Within PBEsol, Ni₂CoIn₂ (space group P3̄m1) is found to have a unit cell volume (Z = 1) of 76.56 Å³ and a volume per atom of 15.31 Å³.
Within PBEsol, Cu2CdSiS2Se2 (space group Fmm2) is found to have a unit cell volume of 646.8 Å³ and a number of formula units Z of 4.
Within LDA, Ge₂Si (space group I4̄m2) is found to have a unit cell volume of 260.1 Å³ and a number of atoms in the cell of 12.
Within r²SCAN, Ge₃Te₄ (space group C2/m) is found to have a unit cell volume of 395.0 Å³ and a number of formula units Z of 2.
CeYb₃S₆ (space group P2₁/m) was studied in r2SCAN+rVV10, where its unit cell volume equals 451.8 Å³, its number of atoms in the cell equals 20 and its volume per atom equals 22.59 Å³.
Within r2SCAN+rVV10, Rb₂ZnSb₂ (space group C2/m) is found to have a unit cell volume (20 atoms) of 661.0 Å³.
Cr₂C (space group R3̄m) was studied in r²SCAN, where its unit cell volume (hexagonal axes, Z = 3) equals 98.46 Å³ and its volume per atom equals 10.94 Å³.
CoCuGa₂ (space group Fm3̄m) was studied in r²SCAN, where its unit cell volume (16 atoms) equals 197.8 Å³ and its volume per atom equals 12.36 Å³.